First-principles data

Within PET-OMAD-S (machine-learned potential), Mg6Zn2Te7Se (Imm2) is found to have a cell volume V (32 atoms) of 800.3 Å³. Within hybrid DFT (HSE06), Ti₅Ir (No. 12) is found to have a cell volume V (Z = 2) of 194.1 Å³. AlBP₂ (No. 160) was studied in DFT (PBE), where its cell volume (hexagonal axes, 12 atoms) equals 194.1 Å³ and its volume per atom equals 16.17 Å³. BP (No. 166) was studied in OFR2, where its unit cell volume (hexagonal axes, 12 atoms) equals 141.1 Å³. Within DFT (r2SCAN), Ca₄ZnSi₇ (No. 5) is found to have a unit cell volume of 488.6 Å³, a number of atoms in the cell of 24 and a volume per atom of 20.36 Å³. ordered MgTe₀.₅Se₀.₅ (No. 8) was studied in DFT (PBEsol), where its unit-cell volume equals 473.1 Å³, its number of atoms in the cell equals 16 and its volume per atom equals 29.57 Å³. BaPdSn₂ (No. 62) was studied in DFT (PBEsol), where its cell volume V (Z = 4) equals 415.9 Å³. RbNaCaI₃Br (No. 62) was studied in DFT (r2SCAN), where its unit cell volume equals 1091 Å³, its number of atoms in the cell equals 28 and its volume per atom equals 38.98 Å³. CuAu-ordered Ga₂PAs (No. 115) was studied in GFN1-xTB (tight binding), where its volume of the conventional unit cell equals 92.70 Å³ and its number of formula units Z equals 1. PdPb₂ (No. 140) was studied in DFT (PBE), where its conventional cell volume equals 292.6 Å³ and its number of atoms in the cell equals 12. Within revPBE+D3(BJ), CaTl₂Si₂ (No. 99) is found to have a cell volume V (Z = 1) of 143.0 Å³. Within DFT (r2SCAN), Ni₃In₂Ge (No. 191) is found to have a unit cell volume of 96.27 Å³ and a number of atoms in the cell of 6. Within PET-OMat-S (machine-learned potential), Na₆CdGe₂ (No. 12) is found to have a conventional cell volume of 489.3 Å³ and a number of formula units Z of 2. wurtzite MgSe was studied in ωB97X, where its volume of the unit cell (4 atoms) equals 105.7 Å³ and its volume per atom equals 26.41 Å³. TiAl₇ (No. 225) was studied in r2SCAN+D3(BJ)-ATM, where its unit cell volume (32 atoms) equals 501.0 Å³. Within rVV10, MoPd₂ (No. 166) is found to have a volume of the conventional unit cell (hexagonal axes) of 142.2 Å³ and a number of atoms in the cell of 9. Within DFT (LDA), SnGe₃Se₂Te₂ (No. 6) is found to have a unit cell volume of 201.1 Å³ and a number of formula units Z of 1. Within r2SCAN+U, BaNiInO₄ (No. 2) is found to have a cell volume V (56 atoms) of 758.8 Å³. Within MACE-MPA-0+D3(BJ) (machine-learned potential), InSbSe₃ (No. 156) is found to have a cell volume (Z = 1) of 129.8 Å³ and a volume per atom of 25.96 Å³. Within hybrid DFT (HSE06), CsLaTe₂ (No. 160) is found to have a unit cell volume (hexagonal axes) of 525.4 Å³, a number of formula units Z of 3 and a volume per atom of 43.79 Å³. WMoSe₂S₂ (No. 187) was studied in r2SCAN+rVV10, where its cell volume V equals 115.9 Å³ and its number of formula units Z equals 1. Within optB86b-vdW, H-phase Ti₂AlN is found to have a unit cell volume of 104.3 Å³ and a number of atoms in the cell of 8. Within PET-MAD-S 1.6 (machine-learned potential), Si3Ge5 (Pm) is found to have a volume of the conventional unit cell of 348.0 Å³ and a number of formula units Z of 2. Within DFT (r2SCAN), CsScH₂As₂O₈ (No. 14) is found to have a unit cell volume (Z = 4) of 781.8 Å³. Sn₃Si₂C₃ (No. 6) was studied in DFT (PBEsol), where its volume of the unit cell equals 134.9 Å³ and its number of atoms in the cell equals 8. Within DFT (PBEsol), CoSbTe (No. 31) is found to have a unit cell volume of 121.6 Å³ and a number of atoms in the cell of 6. CoPd₂Al₃ (No. 164) was studied in LAK, where its conventional cell volume equals 82.56 Å³ and its number of formula units Z equals 1. B₂NP (No. 160) was studied in DFT (PBE), where its conventional cell volume (hexagonal axes) equals 106.4 Å³, its number of formula units Z equals 3 and its volume per atom equals 8.867 Å³. Zn2Ga3AlIn2 (Immm) was studied in DFT (r2SCAN), where its unit cell volume (16 atoms) equals 300.5 Å³. Zr2Te3F2 (P21/c) was studied in r2SCAN+rVV10, where its conventional cell volume equals 1419 Å³ and its number of atoms in the cell equals 56. Within optB88-vdW, In₃GaP₄ (No. 38) is found to have a cell volume of 420.3 Å³ and a number of formula units Z of 2. NaMnFeO₄ (No. 59) was studied in DFT (r2SCAN), where its volume of the unit cell (28 atoms) equals 327.6 Å³.